First-principles data

formula	symmetry	case	theory	remark	result	lab value
rhombohedral Al4C3	R-3m	at 20 GPa	PBE	-	directional harmonic mean hole mass ⟨1/m_h*⟩⁻¹ 0.803 m_e	-
red copper oxide (Cu2O)	Pn-3m	biaxial ε_∥ = +1%, (001) plane	HSEsol	-	calculated minimum direct band gap 2.022 eV	unstrained Cu2O (cuprite, Pn-3m): band gap 2.0 eV
TaWCu2	Fm-3m	-	PBEsol	-	density of states N(E) averaged over approximately E_F ± 0.2 eV 1.129 states/eV per atom; mean Fermi velocity ⟨v_F⟩ 2.947 10⁵ m/s; Drude ħω_p (rms average over x, y and z) 4.944 eV; ρ_0λ averaged over transport directions 6.749 10⁻¹⁶ Ω m²	-
Cu2MgHfSe4	Pm	temperature: 600, doping: 20	r2SCAN	-	two-signed Seebeck coefficient at 600 K 354 μV/K; PF(best axis)/PF(polycrystal) for hole doping 1.35	-
GaAs, doped with 10^18.8 cm⁻³ Zn, grown at 600 °C with anion share 0.33 and 10^−1 bar of hydrogen, annealed at 475 °C	-	-	VASP (PBEsol with hybrid band edges)	in holes, at the solubility limit	log10 of the doping limit in cm⁻³ 19.14	-
Ni3Ga4	Cmmm	-	a learned potential, Reuss's bound at 300 K, on a structure that the potential relaxed and DFT didn't	-	K_R (300 K, MLIP) 134.5 GPa	-
In2SbP	P-4m2	-	PBEsol	-	bulk modulus B_0 52 GPa	-
chalcopyrite-type zinc silicon diphosphide	-	-	r²SCAN+rVV10	-	electron density-of-states effective mass 0.48 m_e; electron effective mass in the lightest direction 0.28 m_e; electron effective mass in the heaviest direction 0.84 m_e; CB to CB+1 separation ΔE at the CBM k-point 0.64 eV; DOS effective mass m_d* for holes 0.51 m_e; smallest principal effective mass of holes 0.41 m_e	electron mass 0.11 m_e (300 K, Hall effect), hole mass 0.4 m_e